Simulation summary

crystal; space group; method; density of electronic states at ε_F [per eV per atom]
Sc2Co3Al9; Cmcm; DFT (r2SCAN); 0.41
WFe3; Immm; DFT (r2SCAN); 0.49
Pt3Au5; Cmmm; DFT (r2SCAN); 0.47
V; P63/mmc; DFT (r2SCAN); 0.60